| compound | symmetry | theory | result |
|---|---|---|---|
| Cu5ZnAl2 | Cmmm, orthorhombic | r²SCAN | volume of the unit cell 198.0 Å³; number of formula units Z 2 |
| Ti2Cu2C | R-3m | r²SCAN | unit cell volume (hexagonal axes) 193.4 Å³; number of atoms in the cell 15 |